At the DFT-PBEsol level, Ni2MnIn (space group Fm-3m) shows a unit-cell volume of 211.6 Å³ and a number of atoms in the cell of 16.
According to DFT-r2SCAN, MgCu2Ag (space group Fm-3m) has a unit-cell volume (Z = 4) of 232.6 Å³ and a volume per atom of 14.54 Å³.
According to PET-OMAD-S (machine-learned potential), GST-225 (space group Cm) has a unit-cell volume (Z = 2) of 537.0 Å³.
According to DFT-r2SCAN, Mg2PtGa (space group P6_3/mmc) has a unit-cell volume of 141.6 Å³ and a number of atoms in the cell of 8.
According to r²SCAN+rVV10, NiSe (space group P-3m1) has a unit-cell volume (4 atoms) of 73.76 Å³.
At the DFT-PBEsol level, AuAg2 (space group P-3m1) shows a unit-cell volume (Z = 1) of 50.75 Å³ and a volume per atom of 16.92 Å³.
At the vdW-DF2 level, OsAl2 (space group I4/mmm) shows a unit-cell volume (Z = 2) of 88.26 Å³ and a volume per atom of 14.71 Å³.
At the DFT-r2SCAN level, MgIrZn (space group Imma) shows a unit-cell volume (12 atoms) of 187.7 Å³ and a volume per atom of 15.64 Å³.
At the r²SCAN+rVV10 level, Ba4Ge4H (space group Pmmn) shows a unit-cell volume (18 atoms) of 527.6 Å³.
At the DFT (LDA) level, CuGeBiTe (space group R3m) shows a unit-cell volume (hexagonal axes, 12 atoms) of 329.7 Å³.
According to r²SCAN+SOC, Ba2PbS3 (space group P-3m1) has a unit-cell volume of 185.4 Å³ and a number of formula units Z of 1.
At the DFT-r2SCAN level, AgAlO2 (space group P63/mmc) shows a unit-cell volume (8 atoms) of 87.98 Å³ and a volume per atom of 11.00 Å³.
At the DFT-r2SCAN level, LaCuP2 (space group P4/nmm) shows a unit-cell volume (Z = 2) of 151.9 Å³.
At the DFT-r2SCAN level, Ba2RhIrIn4 (space group Amm2) shows a unit-cell volume of 420.5 Å³, a number of atoms in the cell of 16 and a volume per atom of 26.28 Å³.
According to DFT-r2SCAN, Cs4ScMg3Mn4Bi8 (space group P4_2/mmc) has a unit-cell volume (Z = 2) of 1418 Å³.
According to r²SCAN+rVV10, LaZrAs (space group P4/nmm) has a unit-cell volume (6 atoms) of 149.0 Å³.
According to rVV10, Ga2Al2Te3S3 (space group Cm) has a unit-cell volume (20 atoms) of 503.8 Å³.
At the rev-vdW-DF2 level, Zn3GeO4 (space group Cm) (remark: doubtful: it relaxed to a cell whose proportions differ from the given one's by over 8%) shows a unit-cell volume of 199.3 Å³ and a number of formula units Z of 2.
According to DFT-PBEsol, MoGaO4 (space group I4_1md) has a unit-cell volume (24 atoms) of 253.9 Å³.
According to PET-OMAD-S (machine-learned potential), CsRbCu2Hf2N4 (space group I-42m) has a unit-cell volume of 369.1 Å³ and a number of formula units Z of 2.
At the DFT-PBE level, TbFe8NiSi2 (space group I4_1/amd) shows a unit-cell volume (Z = 4) of 614.4 Å³ and a volume per atom of 12.80 Å³.
According to HISS, Fr2CuAgSO3 (space group Cm) has a unit-cell volume of 445.1 Å³ and a number of formula units Z of 2.
At the DFT-r2SCAN level, SiBN2H (space group P21) shows a unit-cell volume of 121.0 Å³ and a number of formula units Z of 2.
According to DFT-HSE06, V7Fe (space group I4/mmm) has a unit-cell volume of 200.1 Å³ and a number of atoms in the cell of 16.